Calculated properties

Ti2CrMo3 in R-3m by OFR2 -> volume of the unit cell (hexagonal axes) 282.3 Å³, number of formula units Z 3
Sr2ScCuO6 in Fm-3m by GGA-PBEsol -> volume of the unit cell (Z = 4) 477.8 Å³, volume per atom 11.95 Å³
Ca2La4Sn2ON in I4/mmm by MS0 -> volume of the unit cell 501.4 Å³, number of atoms in the cell 20
Cu3Au-type InPt3 by PET-MAD-S 1.6 (machine-learned potential) -> volume of the unit cell (4 atoms) 64.74 Å³, volume per atom 16.19 Å³
Mo3Bi in Pm-3n by PET-OMAD-S (machine-learned potential) -> volume of the unit cell 135.3 Å³, number of formula units Z 2
Ti5WAu2 in P-4m2 by HSE -> volume of the unit cell (8 atoms) 129.3 Å³, volume per atom 16.16 Å³
Ba2Ir2Sn in C2/c by r²SCAN -> volume of the unit cell (20 atoms) 541.0 Å³
Li3BeO(PO4) in Pna21 by HSE -> volume of the unit cell 358.4 Å³, number of formula units Z 4
Li8VO6 in R-3 by DFT-LDA -> volume of the unit cell (hexagonal axes, 45 atoms) 351.1 Å³, volume per atom 7.803 Å³
Rb2TlPO4 in Imm2 by DFT-LDA -> volume of the unit cell 283.3 Å³, number of atoms in the cell 16
HgSbO3 in P-31m by r²SCAN+rVV10 -> volume of the unit cell (Z = 2) 181.4 Å³
Hg5STe4 in R3m by PET-MAD-S 1.6 (machine-learned potential) -> volume of the unit cell (hexagonal axes) 1009 Å³, number of formula units Z 3, volume per atom 33.64 Å³